First-principles data

According to LAK, barium iron lead oxide (Ba₃Fe₂PbO₉) [P3̄m1] has a total magnetic moment per formula unit of 7.98 μB.
At the r²SCAN level, 1T-CrS₂ shows a magnetic moment of 2.14 μB/formula unit.
At the r²SCAN level, nickel silver carbide (Ni₃AgC) [Pm3̄m] (remark: another spin order may be lower) shows a net magnetisation of 0.94 μB per formula unit.
According to r²SCAN, Ni10H [P4/m] has a magnetic moment of 6.89 μB/formula unit.
At the r2SCAN+rVV10 level, CuSc2Te2F4 [I41/amd] shows a net magnetisation of 0.00 μB per formula unit.
At the HSEsol level, Ruddlesden-Popper Fe₂Sr₃O₆ [I4/mmm] (remark: not the ground state) shows a magnetic moment per formula unit of 10.00 μB.
At the LDA level, Cu2AgNi3O6 [C2/m] (remark: another spin order may be lower) shows a magnetic moment per formula unit of 2.01 μB.
At the r2SCAN+rVV10 level, KErTe2 [R-3m] (remark: 4f moments left out) shows a total spin moment of 0.00 μB/formula unit.